Computed values

| Crystal | Space group | Method | Remark | Result |
|---|---|---|---|---|
| BaPo | Fm-3m | r2SCAN+rVV10 | - | rigidity modulus 17 GPa; Young's modulus 43 GPa |
| WTeSe/HfS₂ van der Waals heterostructure | - | r2SCAN+rVV10 with HSE06 band edges | this method failed a lab check: barrier for holes | valence band offset (HfS₂ relative to WTeSe) -1.420 eV |